* Ni<sub>6</sub>SbTe<sub>2</sub> [I4mm, no. 107]: r2SCAN+rVV10 bulk modulus 127 GPa
* Ga7Te10 [R32], Mn substituting for Ga (site 1 of 3), 1 in 14: LDA (remark: doubtful: the moment doesn't fit the electron count, so bands are partly filled on this k-mesh) net spin moment of the cell 4.111 μB, largest spin moment on one atom 3.866 μB